Computed values

Q: What does mTASK give for C8H6N2O2Se4 [P-1] (-0.8% biaxial strain in the (100) plane)?
A: The orientationally averaged effective hole mass (harmonic average) is 0.644 m_e.

Task: estimate the r2SCAN+U and HSE06 result for orthorhombic nickel selenite [#62].
Answer: frequency of the strongest IR mode 647 cm⁻¹, intensity of the strongest IR band 660 km/mol, combined IR intensity of all vibrational modes 2799 km/mol and highest longitudinal-optic (LO) polar mode frequency 796 cm⁻¹

Q: What does r2SCAN give for a (100) slab of tetragonal FeCo8 [#139] (7.4-Å-thick slab) (remark: doubtful: it includes the strain energy of another functional's geometry)?
A: The γ_surf is 2.8 J/m2.

Q: What does TPSSh give for SrPtAs2O8 [C2/m] (on the lattice of BaPtAs2O8)?
A: The calculated lowest direct bandgap is 2.752 eV.